Computed values

| Compound | Symmetry | Functional | Remark | Result |
|---|---|---|---|---|
| rutile NiF2 | P42/mnm | DFT (PBEsol) | doubtful | unit-cell volume (6 atoms) 63.91 Å³ |
| Mg3Sb2 | P31m | DFT (PBEsol) | - | unit-cell volume 779.0 Å³; number of atoms in the cell 25 |
| Cu6CoO8 | Fm-3m | DFT (r2SCAN) | - | unit-cell volume 725.4 Å³; number of atoms in the cell 60 |
| Ba7SrS8 | P-6m2 | hybrid DFT (HSE06) | - | unit-cell volume 507.7 Å³; number of formula units Z 1; volume per atom 31.73 Å³ |
| Ta3WMo2 | Amm2 | EAM (force field) | - | unit-cell volume 200.7 Å³; number of formula units Z 2 |
| Bi2CrRhO6 | R3 | r2SCAN+U | - | unit-cell volume (hexagonal axes, Z = 3) 366.3 Å³ |
| TiNb2 | Cmmm | DFT (r2SCAN) | - | unit-cell volume (12 atoms) 212.1 Å³ |
| Sn3SiGe4 | Cm | DFT (PBE) | - | unit-cell volume 445.4 Å³; number of formula units Z 2; volume per atom 27.84 Å³ |
| AlInO2Cl2 | Pmm2 | HSE06+D3(BJ) | - | unit-cell volume 100.0 Å³; number of atoms in the cell 6 |
| HfCu3Se2S2 | Cmm2 | r2SCAN-L | - | unit-cell volume 354.7 Å³; number of formula units Z 2 |
| Ta3AlB8 | P6/mmm | OFR2 | - | unit-cell volume 108.5 Å³; number of formula units Z 1; volume per atom 9.038 Å³ |
| SiGe | P-6m2 | DFT (LDA) | - | unit-cell volume 82.34 Å³; number of atoms in the cell 4 |